At the r²SCAN with spin–orbit coupling level, ordered Hf₀.₅Ti₀.₅NBr (space group No. 25) shows a spin-splitting energy ΔE (VB) of 0.00 meV, a linear spin-splitting coefficient for holes of 0.10 eV Å, a conduction-band spin splitting Δ_c of 0.00 meV and a CB spin-splitting coefficient α of 0.05 eV Å.
According to r²SCAN with spin–orbit coupling, Nb3SBr6Cl (space group P3m1) has a spin-splitting energy ΔE (VB) of 3 meV, a conduction-band spin splitting Δ_c of 5 meV and a CB spin-splitting coefficient α of 0.06 eV Å.
According to r²SCAN with spin–orbit coupling, BaSb₂S₄ (space group No. 63) has a spin-splitting energy ΔE (VB) of 0.00 meV, a linear spin-splitting coefficient for holes of 0.00 eV Å, a conduction-band spin splitting Δ_c of 0.00 meV and a CB spin-splitting coefficient α of 0.00 eV Å.
At the r²SCAN with spin–orbit coupling level, CaTa2O6 (space group P-31m) shows a spin-splitting energy ΔE (VB) of 0.00 meV, a linear spin-splitting coefficient for holes of 0.00 eV Å, a conduction-band spin splitting Δ_c of 0.00 meV and a CB spin-splitting coefficient α of 0.00 eV Å.
At the r²SCAN with spin–orbit coupling level, Cs₂Ba(O₂)₂ (space group No. 122) shows a spin-splitting energy ΔE (VB) of 25 meV and a conduction-band spin splitting Δ_c of 0.00 meV.
According to r²SCAN with spin–orbit coupling, CAs2O5 (space group P1) has a spin-splitting energy ΔE (VB) of 4 meV and a conduction-band spin splitting Δ_c of 36 meV.
At the r²SCAN with spin–orbit coupling level, FrAgPS₃ (space group No. 12) shows a spin-splitting energy ΔE (VB) of 0.00 meV, a linear spin-splitting coefficient for holes of 0.00 eV Å, a conduction-band spin splitting Δ_c of 0.00 meV and a CB spin-splitting coefficient α of 0.00 eV Å.
At the r²SCAN with spin–orbit coupling level, CsH₂ (space group No. 12) shows a spin-splitting energy ΔE (VB) of 0.00 meV, a linear spin-splitting coefficient for holes of 0.00 eV Å, a conduction-band spin splitting Δ_c of 0.00 meV and a CB spin-splitting coefficient α of 0.00 eV Å.
According to r²SCAN with spin–orbit coupling, Ac₂GeAt₂ (space group No. 166) has a spin-splitting energy ΔE (VB) of 0.00 meV, a linear spin-splitting coefficient for holes of 0.00 eV Å, a conduction-band spin splitting Δ_c of 0.00 meV and a CB spin-splitting coefficient α of 0.00 eV Å.
At the r²SCAN with spin–orbit coupling level, smithsonite (ZnCO3) (space group R-3c) shows a spin-splitting energy ΔE (VB) of 0.00 meV, a linear spin-splitting coefficient for holes of 0.00 eV Å, a conduction-band spin splitting Δ_c of 0.00 meV and a CB spin-splitting coefficient α of 0.00 eV Å.
At the r²SCAN with spin–orbit coupling level, C₁₂H₁₄MgN₄O₁₀ (space group No. 2) shows a spin-splitting energy ΔE (VB) of 0.00 meV, a linear spin-splitting coefficient for holes of 0.00 eV Å, a conduction-band spin splitting Δ_c of 0.00 meV and a CB spin-splitting coefficient α of 0.00 eV Å.
According to r²SCAN with spin–orbit coupling, Rb₂TeOF₄ (space group No. 63) has a spin-splitting energy ΔE (VB) of 0.00 meV, a linear spin-splitting coefficient for holes of 0.00 eV Å, a conduction-band spin splitting Δ_c of 0.00 meV and a CB spin-splitting coefficient α of 0.00 eV Å.
According to r²SCAN with spin–orbit coupling, NaBeInF₄ (space group No. 11) has a spin-splitting energy ΔE (VB) of 0.00 meV, a linear spin-splitting coefficient for holes of 0.00 eV Å, a conduction-band spin splitting Δ_c of 0.00 meV and a CB spin-splitting coefficient α of 0.00 eV Å.
At the r²SCAN with spin–orbit coupling level, SrPb₄S₅ (space group No. 71) shows a spin-splitting energy ΔE (VB) of 0.00 meV, a linear spin-splitting coefficient for holes of 0.00 eV Å, a conduction-band spin splitting Δ_c of 0.00 meV and a CB spin-splitting coefficient α of 0.00 eV Å.
According to r²SCAN with spin–orbit coupling, Mo3Se2S4 (space group P3m1) has a spin-splitting energy ΔE (VB) of 180 meV and a conduction-band spin splitting Δ_c of 3 meV.
According to r²SCAN with spin–orbit coupling, SrLaAsO (space group Pmc21) has a spin-splitting energy ΔE (VB) of 0.00 meV, a linear spin-splitting coefficient for holes of 0.20 eV Å, a conduction-band spin splitting Δ_c of 0.00 meV and a CB spin-splitting coefficient α of 0.18 eV Å.